DFT results

NiPd4AlAs (P4/mmm); r2SCAN meta-GGA; electron occupation of the 3d subshell per nickel atom: 8.9; EF-referenced center of mass of the occupied Ni 3d partial DOS: -1.27 eV; electron occupation of the 4d subshell per palladium atom: 9.2; EF-referenced center of mass of the occupied Pd 4d partial DOS: -3.54 eV; electron occupation of the 3p subshell per aluminum atom: 2.1; EF-referenced center of mass of the occupied Al 3p partial DOS: -4.14 eV
Bi1 Sc1 Zr1 (#139); r2SCAN meta-GGA; enthalpy of formation: -0.57 eV atom⁻¹